| Crystal | Symmetry | Method | Remark | Magnetic moment per formula unit [μB] |
|---|---|---|---|---|
| wurtz-stannite Cu2CdSiS4 | - | r2SCAN+rVV10 | - | 0.00 |
| As2 Ca1 Os2 | I4/mmm, #139 | r2SCAN+rVV10 | - | 0.00 |
| Ag16PdTa15O48 | R-3 | DFT-r2SCAN | - | 0.00 |
| H1 O2 V1 | P21/c, #14 | r2SCAN+rVV10 | the magnetic order is undecided | 2.0 |
| Bi2Mn3O9 | I23 | r2SCAN+U | - | 9.00 |
| Hf1 N2 Pa2 Si1 | I41/amd, #141 | DFT-r2SCAN | - | 0.00 |
| Ca1 O6 Pb1 Ti2 | Pmn21, #31 | r2SCAN+rVV10 | - | 0.00 |
| Fe48 Sc1 Sn15 | Fmm2, #42 | DFT-r2SCAN | - | 127.03 |
| Co1 Cu4 Ni3 V4 | Pm, #6 | DFT-r2SCAN | - | 0.00 |
| Ca1 Mg1 Ni4 | F-43m, #216 | revTPSS | - | 0.00 |
| LaFeZn2 | P4/mmm | DFT-PBEsol | not the ground state | 2.11 |
| O6 Pt1 Ti2 | P-31m, #162 | DFT-r2SCAN | - | 0.00 |